DFT results

compound & space group & theory & result \\
\hline
rhombohedral Ga$_{3}$InPSb$_{3}$ & R3m & DFT (r2SCAN) & volume of the conventional unit cell (hexagonal axes) 671.6 Å³; number of formula units Z 3; volume per atom 27.98 Å³ \\
BaAg2Se2 & I41/amd & DFT (r2SCAN) & cell volume V 593.6 Å³; number of atoms in the cell 20 \\
Ag2CoBr4 & I-42m & r2SCAN+U+rVV10 & unit cell volume (14 atoms) 376.5 Å³; volume per atom 26.89 Å³ \\
Sc2SnS4 & C2/m & DFT-LDA & cell volume V 310.1 Å³; number of formula units Z 2; volume per atom 22.15 Å³ \\
La2Ga2VO7Br & P4bm & r2SCAN+U & unit cell volume (Z = 2) 399.4 Å³ \\
TlSnBi & P3m1 & DFT (r2SCAN) & unit cell volume 90.74 Å³; number of atoms in the cell 3 \\
NbSi5C6 & P3m1 & DFT-LDA & unit cell volume (Z = 1) 129.4 Å³ \\
monoclinic ordered In$_{0.25}$Ga$_{0.5}$Al$_{0.25}$P & Cm & DFT (PBEsol) & conventional cell volume (16 atoms) 342.8 Å³; volume per atom 21.42 Å³ \\
rhombohedral Y$_{2}$Co$_{3}$Al intermetallic & R-3m & MS-B86bl & volume of the unit cell (hexagonal axes) 284.8 Å³; number of atoms in the cell 18; volume per atom 15.82 Å³ \\
Co2ZrSi2 & I4/mmm & BEEF-vdW & unit cell volume (10 atoms) 135.5 Å³; volume per atom 13.55 Å³ \\
orthorhombic platinum nickel silicide (PtNiSi$_{2}$) & Pmn2$_{1}$ & PET-MAD-S 1.6 (machine-learned potential) & cell volume 108.8 Å³; number of atoms in the cell 8 \\
Heusler AlCu$_{2}$Hf & Fm-3m & DFT (PBEsol) & unit cell volume (16 atoms) 231.2 Å³ \\
cubic SrZrO3 & Pm-3m & DFT (PBE) & volume of the conventional unit cell (Z = 1) 72.63 Å³ \\
O$_{6}$Pb$_{2}$ReTi & P-1, triclinic & DFT (r2SCAN) & volume of the unit cell (Z = 1) 124.8 Å³ \\
orthorhombic yttrium copper silicide (Y$_{2}$Cu$_{3}$Si) & Fmmm & DFT (r2SCAN) & cell volume 884.2 Å³; number of formula units Z 8 \\
monoclinic Zn$_{3}$Pt$_{6}$CoNi$_{2}$ intermetallic & C2/m & MACE-MPA-0 (machine-learned potential) & conventional cell volume 335.3 Å³; number of atoms in the cell 24 \\
orthorhombic magnesium vanadium oxide (Mg$_{2}$VO$_{3}$) & Immm & r2SCAN+U & cell volume V (12 atoms) 114.8 Å³; volume per atom 9.570 Å³ \\
trigonal sodium hafnium nitride (NaHf$_{2}$N$_{3}$) & P-3m1 & DFT (PBEsol) & cell volume V (6 atoms) 75.09 Å³ \\
cubic IrPb$_{2}$ intermetallic & Fm-3m & sX-LDA & volume of the conventional unit cell 280.4 Å³; number of atoms in the cell 12 \\
triclinic ordered ZnGe$_{0.5}$Si$_{0.5}$Sb$_{0.5}$As$_{1.5}$ & P1 & MACE-MPA-0 (machine-learned potential) & unit cell volume (8 atoms) 193.8 Å³; volume per atom 24.23 Å³ \\
MgCr4O8 & F-43m & PET-OMat-S (machine-learned potential) & unit cell volume (Z = 4) 599.7 Å³ \\
YScAlN3 & Amm2 & MACE-MPA-0 (machine-learned potential) & unit cell volume (Z = 4) 292.5 Å³; volume per atom 12.19 Å³ \\
diamond-cubic Ge & Fd-3m & PET-OMAD-S (machine-learned potential) & unit cell volume (8 atoms) 182.4 Å³ \\
orthorhombic zirconium aluminum antimonide (Zr$_{3}$Al$_{5}$Sb$_{2}$) & Cmmm & DFT (r2SCAN) & unit-cell volume 392.2 Å³; number of formula units Z 2 \\